Within r2SCAN, La₂Pd₆Si (P3̄m1) is found to have a states at the Fermi level of 0.58 per eV per atom.
Y2CoIr3Si4 (P-4m2) was studied in r2SCAN, where its states at the Fermi level equals 0.51 per eV per atom.
Pd₁₄GaAl (P4/mmm) was studied in r2SCAN, where its states at the Fermi level equals 0.98 per eV per atom.
Within r²SCAN+rVV10, CsRbPo₄ (P4/mmm) is found to have a states at the Fermi level of 0.31 per eV per atom.